Computed values

formula, space group, system, method, density of states within about 0.4 eV of the Fermi level [states/eV per atom], shear modulus (Hill average) [GPa], Young's modulus (Hill average) [GPa], highest zone-centre vibration of the computed cell [cm⁻¹], Poisson's ratio (Hill average), longitudinal speed of sound in a polycrystal [km/s]
RuWO4, Cmmm, 1 + 1 superlattice, DFT (PBEsol), 0.480, 114.0, 301.2, 773.0, 0.321, 6.940